With DFT (r2SCAN), we obtain for beta-quartz GeO2 a volume of the conventional unit cell of 147.0 Å³, a number of formula units Z of 3 and a volume per atom of 16.33 Å³.
Calculations on C4Cl4S3 (P-1) with optPBE-vdW yield a volume of the conventional unit cell of 474.0 Å³ and a number of formula units Z of 2.
Calculations on reidite (ZrSiO4) (I41/a) with PET-OMAD-S (machine-learned potential) yield a volume of the conventional unit cell of 234.6 Å³ and a number of atoms in the cell of 24.
Calculations on In5CuY (#123) with HSEsol yield a volume of the conventional unit cell (7 atoms) of 156.8 Å³.
With r2SCAN-L, we obtain for AuGeSb (#216) a volume of the conventional unit cell (Z = 4) of 287.5 Å³ and a volume per atom of 23.96 Å³.
With AM05, we obtain for GaInRb2Se4 (#121) a volume of the conventional unit cell of 481.9 Å³ and a number of atoms in the cell of 16.
Calculations on AgCuCdGeSe3S (P1) with DFT (PBEsol) yield a volume of the conventional unit cell of 185.5 Å³, a number of atoms in the cell of 8 and a volume per atom of 23.19 Å³.
With HSEsol, we obtain for MnTa5 (#123) a volume of the conventional unit cell of 98.81 Å³ and a number of formula units Z of 1.
Calculations on Ni5Li2Si (#123) with DFT (r2SCAN) yield a volume of the conventional unit cell of 89.28 Å³ and a number of formula units Z of 1.
With DFT (PBEsol), we obtain for PdCs2Se2 (#71) a volume of the conventional unit cell of 310.7 Å³ and a number of formula units Z of 2.
With DFT (r2SCAN), we obtain for YLaSbC2 (#107) a volume of the conventional unit cell of 215.1 Å³ and a number of atoms in the cell of 10.
With r2SCAN+U, we obtain for Pb2ZnNpO6 (P21/c) a volume of the conventional unit cell (Z = 2) of 279.4 Å³ and a volume per atom of 13.97 Å³.
Calculations on Pb2Ge2Se2STe3 (#8) with PET-MAD-S 1.6 (machine-learned potential) (remark: doubtful: it relaxed to a cell whose proportions differ from the given one's by over 8%) yield a volume of the conventional unit cell of 592.9 Å³ and a number of formula units Z of 2.
With DFT (r2SCAN), we obtain for Zr32BC24N7 (#47) a volume of the conventional unit cell (Z = 1) of 825.0 Å³.
With r2SCAN+rVV10, we obtain for AcSb2 (#64) a volume of the conventional unit cell of 800.4 Å³ and a number of formula units Z of 8.
With PET-OMAD-S (machine-learned potential), we obtain for Nb2C (#227) a volume of the conventional unit cell (Z = 16) of 670.1 Å³.